Simulation summary

With GGA-PBEsol, we obtain for Sc20Zr7N26 (R3m) (wavelength: 555, thickness: 200) a redness a* of 2, a yellowness b* of -21, a chroma C* of 22, a share of sunlight that a flat surface absorbs of 51 %, a transmittance of daylight through a film 200 nm thick of 7 % and a width of the hyperbolic range of photon energy of 0.00 eV.